Calculated properties

Formula  Space group  Theory  Result
CoSi$_{2}$  I4/mmm  PW91  volume of the conventional unit cell 73.25 Å³; number of atoms in the cell 6
PtCuAl  Imm2  PBE  unit-cell volume 83.21 Å³; number of formula units Z 2
AgCuBi  I4mm  HSEsol  cell volume V 116.0 Å³; number of atoms in the cell 6
Rb$_{2}$SeBr$_{4}$  I4/mmm  r2SCAN  unit cell volume (Z = 2) 538.6 Å³
Na$_{2}$ThAs$_{2}$  P$\bar{3}$m1  PET-OMat-S (machine-learned potential)  cell volume V 133.9 Å³; number of formula units Z 1
GaScO$_{3}$  R3m  PBE  cell volume (hexagonal axes, 15 atoms) 178.9 Å³
CaRuIrSi$_{2}$  I$\bar{4}$m2  PET-OMat-S (machine-learned potential)  unit-cell volume (10 atoms) 170.4 Å³; volume per atom 17.04 Å³
Ba$_{3}$RhSe$_{5}$  C2/m  r2SCAN  unit cell volume 2763 Å³; number of formula units Z 10